r2SCAN+rVV10 gives C$_4$H$_{12}$N$_{12}$Na$_2$O$_6$ (space group C2/m) an electron DOS mass m$_{de}$ of 24 m0, a N$_C$ (300 K) of 2.9e+21 cm⁻³, an energy separation to the next conduction band of 0.70 eV, a m$_h$ of 26 m0, a valence band DOS mass of 11 m0 and a N$_V$ (300 K) of 9.3e+20 cm⁻³.
r2SCAN+rVV10 predicts that In(101) on KTaO3(110) (cubic perovskite structure) has a separation between the metal and substrate slabs of 2.41 Å.
PBE0 predicts that a magnesium-on-hafnium substitution complexed with a niobium-on-hafnium substitution in monoclinic hafnium oxide has a complex binding energy for Mg$_{Hf}^{2-}$ + Nb$_{Hf}^{+}$ ⇌ (Mg$_{Hf}$-Nb$_{Hf}$)$^{-}$ (energy released on pairing) of 0.65 eV, a complex binding energy for Mg$_{Hf}^{2-}$ + Nb$_{Hf}^{0}$ ⇌ (Mg$_{Hf}$-Nb$_{Hf}$)$^{2-}$ (energy released on pairing) of 0.12 eV and a complex binding energy for Mg$_{Hf}^{2-}$ + Nb$_{Hf}^{-}$ ⇌ (Mg$_{Hf}$-Nb$_{Hf}$)$^{3-}$ (energy released on pairing) of -0.39 eV.
r2SCAN+U predicts that the sodium cobalt fluoride NaCoF$_3$ (space group Cmcm) has an avg. on-site spring constant k of Na of 52 N/m, an avg. on-site spring constant k of Co of 216 N/m and an avg. on-site spring constant k of F of 99 N/m.
r2SCAN gives intermetallic NbV$_5$Rh$_2$ (space group P-4m2) a nearest-neighbour V–V distance of 2.38 Å, a d$_{NN}$(Nb–V) of 2.42 Å and a d$_{NN}$(V–Rh) of 2.67 Å.
r2SCAN predicts that intermetallic La$_2$Mg$_{17}$ (space group R-3m) has a bulk modulus B$_0$ of 40 GPa.
r2SCAN predicts that heidornite (Na$_2$Ca$_3$B$_5$O$_{18}$S$_2$H$_2$Cl) has a calculated E$_g$^dir of 6.38 eV.
EAM (force field) gives intermetallic AgPtCu$_2$ (space group P2/c) (2 + 2 superlattice) a shear modulus (VRH average) of 39.74 GPa, a Young's modulus (Voigt–Reuss–Hill average) of 108.1 GPa, a Poisson's ratio (Hill) of 0.360, a v$_L$ (polycrystal) of 3.736 km s⁻¹, a transverse acoustic velocity v$_T$ in polycrystalline form of 1.745 km s⁻¹ and a Debye temperature Θ$_D$ from the average sound velocity of 244.6 K.
r2SCAN gives SiGe(001) with a PdH overlayer an interface energy of -0.86 J/m^2.
v2-sregTM gives Al$_4$Zr$_8$CN$_3$ (space group P-3m1) a DOS within ~0.4 eV of E$_F$ of 0.378 states/eV per atom.
r2SCAN+rVV10 predicts that a neutral vacancy on the selenium sublattice in SiAs$_4$Se$_8$ (space group F-43m) (site 16e at 0.62 0.62 0.62, Se-rich) has a formation energy of the unrelaxed defect of 2.04 eV and a total magnetic moment change ΔM of 0.0 μB.
AFQMC predicts that the beryllium cadmium oxide BeCdO$_2$ (space group P-4m2) has an atomisation energy per atom of 4.402 eV atom⁻¹.